First-principles data

tetragonal ZnAu₃Sr₂Ge₄ [#115]; PBEsol + SOC; T_c (μ* = 0.10): 2.1 K; T_c (μ* = 0.16): 0.84 K
LaMgAg [P-62m]; DFT-r2SCAN; T_c (μ* = 0.10): 2.9 K; T_c (μ* = 0.16): 1.5 K
orthorhombic Ti₂S [#58]; DFT-PBEsol; T_c (μ* = 0.10): 0.48 K; T_c (μ* = 0.16): 0.00 K
trigonal PdNi₂Sb₆ [#162]; DFT-r2SCAN; T_c (μ* = 0.10): 0.00 K; T_c (μ* = 0.16): 0.00 K
tetragonal Cu₃Ni [#139]; DFT-r2SCAN; T_c (μ* = 0.10): 0.00 K; T_c (μ* = 0.16): 0.00 K
tetragonal TlPd₅P [#123]; DFT-r2SCAN; T_c (μ* = 0.10): 0.00 K; T_c (μ* = 0.16): 0.00 K
cubic In₂Ni [#225]; DFT-r2SCAN; T_c (μ* = 0.10): 0.00 K; T_c (μ* = 0.16): 0.00 K
tetragonal CrTa₂B₂ [#127]; DFT-r2SCAN; T_c (μ* = 0.10): 0.00 K; T_c (μ* = 0.16): 0.00 K
hexagonal SnGa₅Ba₅ [#187]; PBEsol + SOC; T_c (μ* = 0.10): 0.90 K; T_c (μ* = 0.16): 0.25 K
Sc2Ni2In [P4/mbm]; DFT-r2SCAN; T_c (μ* = 0.10): 0.00 K; T_c (μ* = 0.16): 0.00 K
hexagonal GaAuHf [#187]; DFT-r2SCAN; T_c (μ* = 0.10): 0.12 K; T_c (μ* = 0.16): 0.00 K
B20 TcSi; DFT-r2SCAN; T_c (μ* = 0.10): 4.4 K; T_c (μ* = 0.16): 1.7 K